First-principles data

With DFT (r2SCAN), we obtain for a neutral missing copper atom in breathing pyrochlore Cr$_4$CuInSe$_8$ (Cu-rich conditions) a unrelaxed formation energy of 0.83 eV and a change of net moment of -1 μB.
With r2SCAN+rVV10, we obtain for the ScPt$_3$ (100) (Pm-3m)/Cu$_2$CdSiS$_4$ (010) (Pmn2$_1$) interface (remark: this method failed a lab check: work of separation) a work of separation of 1.46 J/m².
With DFT (r2SCAN), we obtain for LaO$_8$RbW$_2$ in C2/m a shear modulus of 37.1 GPa, a Young's modulus of 98.4 GPa, a Poisson ratio of 0.32, a density of 6.77 g/cm³, a hydrostatic bulk modulus of 92.9 GPa and a universal anisotropy index of 0.60.
Calculations on As vacancy in CdAl4As4Se in R3m (site 3a at 0 0 0.05) with r2SCAN with HSE06 band edges (remark: further charges may be stable) yield a transition level above valence band (+3/+1) of 0.28 eV, a transition level below conduction band (+3/+1) of 1.96 eV, a transition level above valence band (+1/0) of 1.15 eV, a transition level below conduction band (+1/0) of 1.09 eV, a transition level above valence band (0/-1) of 1.60 eV and a transition level below conduction band (0/-1) of 0.64 eV.
Calculations on In$_3$Mg$_2$Pd$_3$ in P6$_3$/mcm with DFT (r2SCAN) yield a field gradient Vzz (Mg) of -0.46 ×10²¹ V/m², a field gradient's asymmetry (Mg) of 0.00, a quadrupole coupling size (Mg) of 2.23 MHz, a highest NQR line (Mg) of 0.670 MHz, a field gradient Vzz (Pd) of -5.25 ×10²¹ V/m² and a field gradient's asymmetry (Pd) of 0.88.
Calculations on Au$_2$Zr in I4/mmm with DFT (r2SCAN) yield a formation energy of -0.64 eV/atom.
Calculations on CoPt3 in R-3m with DFT (r2SCAN) yield a states at the Fermi level of 0.92 per eV per atom.
Calculations on CaPt$_2$Y in P4/mmm with PET-MAD-S 1.6 (machine-learned potential) yield a lowest optical phonon at the zone centre (negative if imaginary) of 69.15 cm⁻¹.
With DD-RSH-CAM, we obtain for Hf on Y's site in YAG (Y3Al5O12) in Ia-3d (remark: further charges may be stable) a zero phonon line (hole capture at charge 0) of 6.68 eV, a relaxation energy (hole capture at charge 0) of 1.09 eV, a mean phonon energy (hole capture at charge 0) of 75 meV, a classical barrier to nonradiative capture (hole capture at charge 0) of 7.18 eV and an emission peak if radiative (hole capture at charge 0) of 5.59 eV.
Calculations on double perovskite AlO$_6$Sr$_2$Ta in Fm-3m with r2SCAN0 (remark: without LO-TO splitting) yield a highest zone-center phonon of 901 cm-1.
Calculations on Cl$_6$Mg$_2$Pb in P-31m (+1.5% isotropic strain within the (0001) plane) with DFT (r2SCAN) yield a volume of 25.4 Å³/atom.
Calculations on SnS in P-1 with r2SCAN+rVV10 and r2SCAN yield a strongest infrared line of 102 cm-1, a strongest infrared line's intensity of 370 km/mol, a total infrared intensity of 1650 km/mol and a highest polar longitudinal frequency of 292 cm-1.
With DFT (r2SCAN), we obtain for Li$_6$O$_4$ in P2/m a volume of 8.1 Å³/atom.
Calculations on EuIr2P2 in P3221 with DFT (r2SCAN) yield a sizes of spin moments (with spin-orbit coupling, Eu) of 6.71 μB.
Calculations on InPd$_8$V$_2$ in C2/m with DFT (r2SCAN) yield a resistivity times mean free path along worst axis of 25.5 ×10⁻¹⁶ Ω m².
Calculations on AlK$_2$NaO$_3$ in Cmme with DFT (r2SCAN) yield a vibrational free energy (50 K) of 57 meV/atom, a vibrational free energy (100 K) of 55 meV/atom, a vibrational free energy (200 K) of 43 meV/atom, a vibrational free energy (298 K) of 23 meV/atom, a vibrational free energy (600 K) of -76 meV/atom and a vibrational free energy (1000 K) of -265 meV/atom.
Calculations on TbIr3B2 in P6/mmm with DFT (r2SCAN) yield a permittivity at 633 nm (ε1) of 9.1 and a permittivity at 633 nm (ε2) of 18.
With r2SCAN+rVV10, we obtain for CuF$_5$Sb in C2/c an elastic constant (C46) of -1.9 GPa.
Calculations on the zirconium–strontium complex (Zr$_{\mathrm{Hf}}$–Sr$_{\mathrm{Hf}}$) in monoclinic HfO$_2$ with DFT (r2SCAN) (remark: the host may rearrange around Sr_Hf(0)) yield a binding energy (positive if they attract) (Sr_Hf(0) + Zr_Hf(0) → Sr_Hf–Zr_Hf(0)) of -0.25 eV.
Calculations on ordered InP$_{0.8}$Sb$_{0.2}$ in Imm2 (-2.4% isotropic strain within the (100) plane) with GFN1-xTB (tight binding) (remark: without LO-TO splitting) yield a highest zone-center phonon of 361 cm-1.
Calculations on B$_4$La$_2$O$_9$ in P-1 with DFT (r2SCAN) yield an electrons per atom (filled shells, La 5d) of 1.1, a band centre from the valence band top (filled shells, La 5d) of -2.59 eV, an electrons per atom (filled shells, La 4f) of 0.2, a band centre from the valence band top (filled shells, La 4f) of -1.63 eV, an electrons per atom (filled shells, B 2p) of 1.0 and a band centre from the valence band top (filled shells, B 2p) of -5.14 eV.
Calculations on BaFSr$_2$ in Fd-3m with r2SCAN+rVV10 yield a shear modulus of 11.5 GPa, a Young's modulus of 28.9 GPa, a Poisson ratio of 0.26, a density of 3.02 g/cm³, a hydrostatic bulk modulus of 19.8 GPa and a universal anisotropy index of 0.00.
Calculations on K$_2$Li$_{14}$O$_{14}$Zr$_3$ in Immm with DFT (r2SCAN) yield a mean Bader charge (K) of 0.84 e, a mean Bader charge (Li) of 0.88 e, a mean Bader charge (Zr) of 2.59 e and a mean Bader charge (O) of -1.55 e.
Calculations on Al(OH)2I·2H2O in C2/c with r2SCAN+rVV10 yield a hole mass (along b) of 7.5 m_e, a hole mass (along c) of 8.8 m_e and a hole mass (normal to the bc plane) of 18 m_e.
Calculations on MgScY$_3$ in C2/m with DFT (r2SCAN) yield an elastic constant (C11) of 80.7 GPa, an elastic constant (C12) of 19.1 GPa, an elastic constant (C13) of 34.7 GPa, an elastic constant (C22) of 73.7 GPa, an elastic constant (C23) of 27.4 GPa and an elastic constant (C33) of 70.0 GPa.
Calculations on potassium at the barium position in Ba$_2$GaNbO$_6$ in Fm-3m (at the defect's most favorable μ limit) with r2SCAN with HSE06 band edges yield a formation energy with Fermi level in mid gap of 0.01 eV.
With DFT (r2SCAN), we obtain for the (111) surface of MgAg2Au in I4/mmm a work function of 4.20 eV.
With r2SCAN+U, we obtain for O$_{10}$TlV$_4$ in P-1 an elastic constant (C24) of -0.1 GPa, an elastic constant (C25) of 0.1 GPa, an elastic constant (C26) of -13.2 GPa, an elastic constant (C34) of 0.1 GPa, an elastic constant (C35) of 0.2 GPa and an elastic constant (C36) of -1.8 GPa.
With PET-MAD-S 1.6 (machine-learned potential), we obtain for Mg2PbZnTe4 in Pm (+1.5% uniaxial strain along [100]) an energy relative to the unstrained cell of 0.744 meV/atom and a uniaxial stress, positive in tension of 0.470 GPa.
With Meep, on r2SCAN+U with the gap of HSE06, we obtain for Mg$_3$O$_8$V$_2$ in Cmce a wire grid's extinction ratio at 248 nm of 3.1 dB and a wire grid's transmittance at 248 nm of 91 %.
With DFT (PBEsol), we obtain for AgGa2AsTe2 in I-4m2 a shear modulus (Hill average) of 20.91 GPa, a Young's modulus (Hill average) of 55.58 GPa, an elastic constant C11 of 84.91 GPa, an elastic constant C12 of 30.63 GPa, an elastic constant C13 of 44.53 GPa and an elastic constant C33 of 79.44 GPa.
With DFT (r2SCAN), we obtain for Ba3SrZn8 in P3m1 a mean Bader basin volume (Ba) of 27.9 Å³, a mean Bader basin volume (Sr) of 21.3 Å³ and a mean Bader basin volume (Zn) of 23.4 Å³.